Q: What does PBE0 give for F5LuMg (space group #14)?
A: The conventional cell volume is 370.4 Å³ and the number of formula units Z is 4.

Q: What does DFT (r2SCAN) give for AgLa5Ru2 (space group #140)?
A: The conventional cell volume is 902.1 Å³ and the number of formula units Z is 4.

Task: estimate the r2SCAN+rVV10 result for In3AlO6 (space group R-3).
Answer: conventional cell volume (hexagonal axes) 703.8 Å³, number of formula units Z 6 and volume per atom 11.73 Å³

Task: estimate the DFT (LDA) result for CdNiF4 (space group P4/mmm) (remark: not the ground state).
Answer: conventional cell volume (Z = 1) 66.02 Å³

Task: estimate the DFT (r2SCAN) result for Hg8S6SeTe (space group #160).
Answer: conventional cell volume (hexagonal axes) 1322 Å³ and number of formula units Z 3

Task: estimate the DFT (r2SCAN) result for beta1-InMg3.
Answer: conventional cell volume (hexagonal axes, 48 atoms) 1065 Å³ and volume per atom 22.19 Å³

Q: What does DFT-PBE give for zinc-blende SiSn?
A: The conventional cell volume is 226.6 Å³ and the number of formula units Z is 4.

Task: estimate the hybrid DFT (HSE06) result for C2GaMo4Zn (space group #187).
Answer: conventional cell volume (8 atoms) 104.5 Å³

Task: estimate the r2SCAN+rVV10 result for C19H17NO2 (space group #2).
Answer: conventional cell volume 675.5 Å³ and number of formula units Z 2

Q: What does DFT (r2SCAN) give for SrHfIrAl (space group F-43m)?
A: The conventional cell volume (16 atoms) is 306.2 Å³.

Task: estimate the DFT-PBEsol result for α-PbO2-type germania.
Answer: conventional cell volume (12 atoms) 114.8 Å³

Task: estimate the DFT (r2SCAN) result for SrGa2Al2 (space group I4/mmm).
Answer: conventional cell volume (10 atoms) 217.4 Å³

Q: What does HSE06+D3 give for ordered Cd0.5Zn0.5Te (space group #115)?
A: The conventional cell volume (4 atoms) is 121.6 Å³.

Q: What does rVV10 give for Lu2In2Se5S (space group Cm)?
A: The conventional cell volume is 564.4 Å³ and the number of formula units Z is 2.

Q: What does DFT-PBEsol give for Rh4Ti3V (space group #139)?
A: The conventional cell volume is 228.0 Å³ and the number of formula units Z is 2.

Task: estimate the SevenNet-l3i5 (machine-learned potential) result for O5SbTa (space group #107).
Answer: conventional cell volume 264.6 Å³, number of formula units Z 2 and volume per atom 18.90 Å³

Q: What does HISS give for Al3GaN3Sb (space group #8)?
A: The conventional cell volume is 249.3 Å³ and the number of formula units Z is 2.

Q: What does DFT (r2SCAN) give for MgIr2Zn5 (space group Pmm2)?
A: The conventional cell volume is 366.0 Å³, the number of formula units Z is 3 and the volume per atom is 15.25 Å³.

Task: estimate the r2SCAN+rVV10 result for scandium sesquisulfide (space group #70).
Answer: conventional cell volume (Z = 16) 1684 Å³

Q: What does AM05 give for zinc diphosphide (space group #33)?
A: The conventional cell volume is 233.4 Å³, the number of formula units Z is 4 and the volume per atom is 19.45 Å³.

Q: What does DFT-PBEsol give for Al6As6GaP (space group #44)?
A: The conventional cell volume is 645.9 Å³ and the number of formula units Z is 2.

Task: estimate the DFT-PBEsol result for anatase titania (space group #141).
Answer: conventional cell volume 136.2 Å³ and number of atoms in the cell 12

Q: What does DFT-PBEsol give for Hg4SSeTe2 (space group #6)?
A: The conventional cell volume is 245.6 Å³, the number of formula units Z is 1 and the volume per atom is 30.70 Å³.

Task: estimate the DFT (r2SCAN) result for O13Sc2Zr5 (space group #146).
Answer: conventional cell volume (hexagonal axes) 1378 Å³ and number of formula units Z 6

Task: estimate the DFT (LDA) result for Li7TaO6 (space group R3).
Answer: conventional cell volume (hexagonal axes, 42 atoms) 369.9 Å³

Q: What does DFT (r2SCAN) give for Mg2ZrO4 (space group P2/c)?
A: The conventional cell volume (Z = 2) is 165.8 Å³.

Q: What does DFT (r2SCAN) give for AlCuHg2Se4 (space group #82)?
A: The conventional cell volume is 403.7 Å³ and the number of atoms in the cell is 16.

Task: estimate the CHGNet 0.3.0 (machine-learned potential) result for ordered Sn0.125Si0.375Ge0.5 (space group #38).
Answer: conventional cell volume 381.4 Å³ and number of atoms in the cell 16

Task: estimate the DFT-PBE result for CoEr3Zn10 (space group #71).
Answer: conventional cell volume 483.6 Å³ and number of formula units Z 2

Q: What does DFT-PBE give for ordered Hf0.5Zr0.5O2 (space group #123)?
A: The conventional cell volume is 66.08 Å³ and the number of atoms in the cell is 6.

Q: What does DFT-PBEsol give for MgPbS2 (space group P4/mmm)?
A: The conventional cell volume (4 atoms) is 88.96 Å³.

Task: estimate the r2SCAN+rVV10 result for cadmium metastannate (space group #161).
Answer: conventional cell volume (hexagonal axes, 30 atoms) 368.1 Å³ and volume per atom 12.27 Å³